r²SCAN+rVV10 with HSE06 band edges predicts that a Cl vacancy defect (VCl) in C15H10Cl2O (P-1) (crystallographic site 2i, (x, y, z) = (0.07, 0.94, 0.11)) (remark: further charges may be stable) has a number of singly occupied orbitals in the 0 charge state of 1.
r²SCAN with HSE06 band edges predicts that F replacing O (FO) in Bi2 O5 Sr2 (P21/m) (crystallographic site 4f, (x, y, z) = (0.19, 0.51, 0.93)) has a number of singly occupied orbitals in the +1 charge state of 0.00, a number of singly occupied orbitals in the 0 charge state of 1 and a number of singly occupied orbitals in the -1 charge state of 0.00.
r²SCAN+rVV10 with HSE06 band edges gives Li replacing Mg (LiMg) in Ag1 Ga1 Mg2 Te4 (I-42m) (remark: further charges may be stable) a number of singly occupied orbitals in the 0 charge state of 1 and a number of singly occupied orbitals in the -1 charge state of 0.00.
r²SCAN+rVV10 with HSE06 band edges predicts that a P interstitial (P_i) in Al1 In7 P8 (F-43m) has a number of singly occupied orbitals in the +3 charge state of 0.00, a number of singly occupied orbitals in the +2 charge state of 1, a number of singly occupied orbitals in the +1 charge state of 0.00, a number of singly occupied orbitals in the 0 charge state of 1 and a number of singly occupied orbitals in the -1 charge state of 0.00.
r²SCAN with HSE06 band edges gives La replacing Ba (LaBa) in barytocalcite barium calcium carbonate a number of singly occupied orbitals in the +1 charge state of 0.00, a number of singly occupied orbitals in the -1 charge state of 0.00, a number of singly occupied orbitals in the -2 charge state of 1 and a number of singly occupied orbitals in the -3 charge state of 0.00.
r²SCAN with HSE06 band edges predicts that an O vacancy defect (VO) in Au1 I4 K1 O12 (C2) (4c position, (x, y, z) = (0.03, 0.43, 0.2)) (remark: further charges may be stable) has a number of singly occupied orbitals in the +2 charge state of 0.00, a number of singly occupied orbitals in the +1 charge state of 1 and a number of singly occupied orbitals in the 0 charge state of 0.00.
r²SCAN+rVV10 with HSE06 band edges predicts that P on S's site in KDyS2 (R-3m) has a number of singly occupied orbitals in the +3 charge state of 0.00, a number of singly occupied orbitals in the +2 charge state of 1, a number of singly occupied orbitals in the 0 charge state of 1 and a number of singly occupied orbitals in the -1 charge state of 0.00.
r²SCAN with HSE06 band edges gives N replacing O (NO) in calcium ferrite-type strontium scandate (4c position, (x, y, z) = (0.29, 0.25, 0.84)) a number of singly occupied orbitals in the +3 charge state of 0.00, a number of singly occupied orbitals in the +2 charge state of 1, a number of singly occupied orbitals in the +1 charge state of 2, a number of singly occupied orbitals in the 0 charge state of 1 and a number of singly occupied orbitals in the -1 charge state of 0.00.
r²SCAN with HSE06 band edges gives a Sc vacancy defect (VSc) in Nb3 O24 Sc11 (P1) (1a position with (x, y, z) = (0.02, 0.8, 0.68)) a number of singly occupied orbitals in the +3 charge state of 0.00, a number of singly occupied orbitals in the +2 charge state of 1, a number of singly occupied orbitals in the 0 charge state of 1, a number of singly occupied orbitals in the -1 charge state of 0.00 and a number of singly occupied orbitals in the -3 charge state of 0.00.
r²SCAN with HSE06 band edges predicts that a Zr-on-Sr antisite defect (ZrSr) in SrZrF6 (strontium hexafluorozirconate) (Cmme) (remark: further charges may be stable) has a number of singly occupied orbitals in the +2 charge state of 0.00, a number of singly occupied orbitals in the +1 charge state of 1 and a number of singly occupied orbitals in the 0 charge state of 2.
r²SCAN with HSE06 band edges predicts that Nb replacing Ti (NbTi) in LiNbO3-type magnesium titanate (R3c) has a number of singly occupied orbitals in the +1 charge state of 0.00 and a number of singly occupied orbitals in the 0 charge state of 1.
r²SCAN with HSE06 band edges gives a Zn vacancy defect (VZn) in Zn2SnO4 (zinc orthostannate) (Cmmm) (remark: further charges may be stable) a number of singly occupied orbitals in the +2 charge state of 2, a number of singly occupied orbitals in the -1 charge state of 1 and a number of singly occupied orbitals in the -2 charge state of 0.00.
r²SCAN+rVV10 with HSE06 band edges predicts that a Sb-on-In antisite defect (SbIn) in Al1 In1 Sb2 (I-42d) (remark: further charges may be stable) has a number of singly occupied orbitals in the +2 charge state of 0.00, a number of singly occupied orbitals in the +1 charge state of 1 and a number of singly occupied orbitals in the 0 charge state of 0.00.
r²SCAN with HSE06 band edges predicts that a Ti interstitial (Ti_i) in rutile titanium dioxide (remark: further charges may be stable) has a number of singly occupied orbitals in the +4 charge state of 0.00, a number of singly occupied orbitals in the +3 charge state of 1 and a number of singly occupied orbitals in the +2 charge state of 0.00.
r²SCAN with HSE06 band edges gives Cr replacing Al (CrAl) in Al2 Ba2 O5 (Imma) (Wyckoff position 4e at (0, 0.25, 0.07)) (remark: The perfect crystal gains by a distortion that a defect or a carrier set off in another calculation, so it is probably unstable at 0 K, and these numbers are for the undistorted form) a number of singly occupied orbitals in the +3 charge state of 0.00, a number of singly occupied orbitals in the +2 charge state of 1, a number of singly occupied orbitals in the +1 charge state of 2, a number of singly occupied orbitals in the 0 charge state of 3, a number of singly occupied orbitals in the -1 charge state of 4 and a number of singly occupied orbitals in the -2 charge state of 5.
r²SCAN with HSE06 band edges predicts that vanadium replacing In in In2 Mo1 O6 (P42/mnm) (remark: further charges may be stable; Its formation energy is below zero at every Fermi level, so either the crystal takes up this defect in bulk, or a competing phase that would limit it isn't listed) has a number of singly occupied orbitals in the +2 charge state of 0.00 and a number of singly occupied orbitals in the +1 charge state of 1.
r²SCAN with HSE06 band edges predicts that Zn on W's site in ZnWN2 (P63/mmc) has a number of singly occupied orbitals in the -1 charge state of 3 and a number of singly occupied orbitals in the -2 charge state of 2.
r²SCAN with HSE06 band edges gives a Zn vacancy defect (VZn) in Cd1 O2 Zn1 (Pna21) (remark: further charges may be stable) a number of singly occupied orbitals in the +2 charge state of 0.00, a number of singly occupied orbitals in the 0 charge state of 0.00, a number of singly occupied orbitals in the -1 charge state of 1 and a number of singly occupied orbitals in the -2 charge state of 0.00.
r²SCAN with HSE06 band edges gives Ni replacing Cu (NiCu) in Ag2 As1 Cu1 O4 (P1) (remark: further charges may be stable) a number of singly occupied orbitals in the +1 charge state of 2.
r²SCAN+rVV10 with HSE06 band edges gives F replacing O (F_O) in V2O5 (vanadium pentoxide) (Cmcm) (Wyckoff position 8f (0, 0.04, 0.12)) a number of singly occupied orbitals in the +1 charge state of 0.00 and a number of singly occupied orbitals in the 0 charge state of 1.
r²SCAN with HSE06 band edges predicts that a Hf interstitial (Hf_i) in Hf1 O8 Zr3 (P1) (remark: further charges may be stable) has a number of singly occupied orbitals in the +4 charge state of 0.00, a number of singly occupied orbitals in the +2 charge state of 0.00, a number of singly occupied orbitals in the +1 charge state of 1 and a number of singly occupied orbitals in the 0 charge state of 0.00.
r²SCAN+rVV10 with HSE06 band edges predicts that Zr replacing Sc (ZrSc) in Ge1 Sc2 Te4 (C2/m) has a number of singly occupied orbitals in the +1 charge state of 0.00 and a number of singly occupied orbitals in the 0 charge state of 1.
r²SCAN with HSE06 band edges gives P vacancy in chalcopyrite MgSiP2 (I-42d) a number of singly occupied orbitals in the +3 charge state of 0.00, a number of singly occupied orbitals in the +2 charge state of 1, a number of singly occupied orbitals in the +1 charge state of 0.00, a number of singly occupied orbitals in the 0 charge state of 1 and a number of singly occupied orbitals in the -1 charge state of 0.00.
r²SCAN with HSE06 band edges gives C replacing N (CN) in Ga1 In1 N2 (I-42d) a number of singly occupied orbitals in the +3 charge state of 2, a number of singly occupied orbitals in the 0 charge state of 1 and a number of singly occupied orbitals in the -1 charge state of 0.00.